Computed values

1. Mn2GeCl6 (C2/m), spins 90° spiral: LDA magnetization M 0.00 Bohr magnetons per atom
2. Mg2GaPN4 (Pmn21): r2SCAN magnetization M 0.00 Bohr magnetons per atom
3. MnVCl₄ (Imma): r2SCAN+U magnetization M 0.00 Bohr magnetons per atom
4. PbCeCuSe4 (P21/m): r2SCAN magnetization M 0.00 Bohr magnetons per atom
5. Mo₃Mn₂C (I4/mmm): r2SCAN magnetization M 0.00 Bohr magnetons per atom
6. Ni₂RhIn₃ (Cmmm): r2SCAN magnetization M 0.00 Bohr magnetons per atom
7. CaGd₃Tb₄N₈ (I4/mmm): r2SCAN (remark: 4f moments left out) magnetization M 1.25 Bohr magnetons per atom
8. MoFe₂Pt₅ (Pbam): r2SCAN magnetization M 0.00 Bohr magnetons per atom
9. HfTiFeRu (P4mm): r2SCAN magnetization M 0.00 Bohr magnetons per atom
10. CoGa₂TeO₆ (C2/c): r2SCAN+U magnetization M 0.00 Bohr magnetons per atom
11. Ti₃C (C2/m): r2SCAN magnetization M 0.00 Bohr magnetons per atom
12. C15 TaV₂: SCAN magnetization M 0.00 Bohr magnetons per atom
13. Ti₆RuTe₂ (P6̄2m): r2SCAN magnetization M 0.00 Bohr magnetons per atom
14. LaMnP₂ (R3̄m), using the LaTiP₂ cell parameters: PBEsol magnetization M 0.50 Bohr magnetons per atom
15. Fe₂Co₇Ni (C2/m): r2SCAN magnetization M 1.91 Bohr magnetons per atom
16. AgPtAsO₆ (P3̄1c): r2SCAN magnetization M 0.00 Bohr magnetons per atom
17. CaMn₂Al₂ (I4/mmm): revTPSS magnetization M 0.00 Bohr magnetons per atom
18. Nb₆MnFe (I4/mmm): r2SCAN magnetization M 0.00 Bohr magnetons per atom
19. Au₃InO₆ (C2/m): r2SCAN magnetization M 0.00 Bohr magnetons per atom
20. Ba₂BiAlSeS₄ (Pnma): r2SCAN+rVV10 magnetization M 0.00 Bohr magnetons per atom
21. SrCu₉Zn₂ (I4₁/amd): r2SCAN magnetization M 0.00 Bohr magnetons per atom
22. CaCo₅Ge₃ (Cmcm): r2SCAN magnetization M 0.65 Bohr magnetons per atom
23. Eu₂O₂(SO₄) (C2/c): vdW-DF2 magnetization M 1.33 Bohr magnetons per atom
24. Sr2Mn3Bi2O2 (I4/mmm), spins ferromagnetic: PBEsol magnetization M 0.96 Bohr magnetons per atom
25. NiO (R3̄m), -1% uniaxial strain parallel to [11̄00]: r2SCAN magnetization M 0.00 Bohr magnetons per atom
26. SrCaRu₂O₆ (P4/mmm), using the SrCaSn₂O₆ cell parameters: HSE06 magnetization M 0.44 Bohr magnetons per atom
27. ZrRuPtIn (F4̄3m): r2SCAN magnetization M 0.00 Bohr magnetons per atom
28. SrYMn2O6 (Pmn21): r2SCAN+U magnetization M 0.70 Bohr magnetons per atom
29. Na₃Cr₂TiTe₆ (C2/m): r2SCAN+rVV10 magnetization M 0.58 Bohr magnetons per atom
30. Lu₂CuFeO₅ (Pmn2₁): r2SCAN+U magnetization M 0.00 Bohr magnetons per atom
31. Hf₃O (R3̄c): PBEsol magnetization M 0.00 Bohr magnetons per atom
32. NaZr₂VF₁₁ (C2/m): r2SCAN+U magnetization M 0.00 Bohr magnetons per atom